Simulation summary

CoCrV4 (No. 123), (1 1 0) facet, film 4.1 angstroms in thickness | r²SCAN | workfunction 4.5 eV
Ga4Cr (No. 229), (3 1 0) facet, spin-unpolarized | r²SCAN | workfunction 3.9 eV
Cu4RuY5 (No. 123), (1 1 0) facet, film 4.8 angstroms in thickness | GGA-PBEsol | workfunction 3.2 eV
SnPdZr (No. 62), (0 1 0) facet, film 9.0 angstroms in thickness | HSE12s | workfunction 4.4 eV
Y10Ge3Sb3 (No. 189), (10-11) facet, terminated by half a plane of YGe over Y | r²SCAN | workfunction 3.1 eV
Sn2SeTe, freestanding sheet, at the lattice parameters of Ge2SeTe | HSE (remark: doubtful: this k-mesh is coarse for a metal) | workfunction 3.4 eV
hexagonal Laves phase Fe2Ta, (10-11) facet, terminated by half a plane of Ta over 2 Fe | r²SCAN | workfunction 4.2 eV
InCu4Pd7 (No. 2), (0 0 1) facet, film 6.6 angstroms in thickness | r²SCAN | workfunction 5.0 eV
BaPt2Ga2 (P21/c), (100) surface, ending in Ga over Pt and Ba | r²SCAN | workfunction 4.2 eV
C15 CaAl2 (Fd-3m), (111) surface, ending in half a plane of Ca over Al | r²SCAN | workfunction 3.2 eV
MnFe5 (Amm2), (001) surface, ending in Mn over Fe | r²SCAN | workfunction 4.0 eV
BaLa2Co (P-3m1), (10-10) surface, 10.5 Å film | TASK | workfunction 1.8 eV